Crystal, Space group, Functional, Remark, Result
SmSbTe, P4/nmm, HSE06, "doubtful: the run may have ended in a false, metastable or unconverged electronic or spin state; other calculations of this phase find no net moment", net moment 5.05 μB/formula unit
Th7CoCu3Si9, P-6, r2SCAN, -, net moment per formula unit 0.00 μB
B2 iron monoaluminide, -, r2SCAN, other calculations of this phase find no net moment, magnetic moment 0.78 μB/formula unit
Ga(SH)S, Pna21, r2SCAN, -, total spin moment 0.00 μB/formula unit